DFT results

| Compound | Symmetry | Method | Result |
|---|---|---|---|
| Ti3PtC | #74 | r2SCAN | unit cell volume (20 atoms) 283.6 Å³ |
| LiLuO2 | #62 | r2SCAN | unit cell volume 188.6 Å³; number of formula units Z 4 |
| Er5Hg2Te2 | #64 | r2SCAN+rVV10 | unit cell volume 955.8 Å³; number of formula units Z 4 |
| Ag7Zn16InB8O32 | #121 | r2SCANh | unit cell volume (128 atoms) 1331 Å³; volume per atom 10.40 Å³ |
| Li2GeSe3 | #44 | r2SCAN | unit cell volume 283.0 Å³; number of formula units Z 2 |
| Pt6MgAl | Fm-3m | r2SCAN | unit cell volume (Z = 4) 477.0 Å³ |
| Cr4ZrSe8 | P-3m1 | PBEsol | unit cell volume 252.5 Å³; number of atoms in the cell 13 |
| NaInTe2 | I4/mcm | BLYP | unit cell volume 572.2 Å³; number of atoms in the cell 16 |
| ordered Mg0.5Hg0.5Te | #31 | HSE06 | unit cell volume (8 atoms) 276.2 Å³ |
| HfZrSe4 | P21/m | PET-OMat-S+D3(BJ) (machine-learned potential) | unit cell volume 291.7 Å³; number of formula units Z 2; volume per atom 24.31 Å³ |
| KCl2F | #123 | PBEsol | unit cell volume 96.44 Å³; number of atoms in the cell 4; volume per atom 24.11 Å³ |
| TaV2Ga | P4/mmm | WC | unit cell volume (4 atoms) 58.60 Å³ |
| NiSi (nickel monosilicide) | #59 | optB86b-vdW | unit cell volume 46.40 Å³; number of atoms in the cell 4; volume per atom 11.60 Å³ |
| AgCu5Sn2 | #25 | SevenNet-l3i5 (machine-learned potential) | unit cell volume 122.6 Å³; number of atoms in the cell 8; volume per atom 15.32 Å³ |
| ordered Hg0.25Zn0.75 | #166 | r2SCAN | unit cell volume (hexagonal axes, 12 atoms) 204.7 Å³ |
| Zr3TlC | #221 | r2SCAN | unit cell volume (Z = 1) 95.50 Å³ |